DFT results

W5Ti (Cmmm) / r²SCAN / interband ε2 (0.5 eV): 52 / interband ε2 (0.75 eV): 63 / interband ε2 (1 eV): 44 / interband ε2 (1.25 eV): 39 / interband ε2 (1.5 eV): 32 / interband ε2 (2 eV): 24
Zn2BiSbO6 (R-3) / r²SCAN / lattice constant a: 5.331 Å / lattice constant c: 16.04 Å / density: 7.035 g/cm³ / mean distance to the nearest neighbour: 2.020 Å
GaTi6N (11-20) surface (R-3), terminated by Ti over Ti and Ti / r²SCAN / surface energy: 2.23 J/m2
glassy Se0.43Ge0.38Ga0.19 / r²SCAN+rVV10 (remark: a learned potential made the glass; its conductivities tend to be high) / Cahill-Pohl minimum thermal conductivity at 300 K: 0.44 W/(m K) / Cahill-Pohl minimum thermal conductivity at high temperature: 0.45 W/(m K) / longitudinal speed of sound: 3.29 km/s / transverse speed of sound: 1.84 km/s